First-principles data

trigonal V3CsO8 (P-3m1, No. 164)
functional: r2SCAN meta-GGA
magnetic moment: 0.00 μB per atom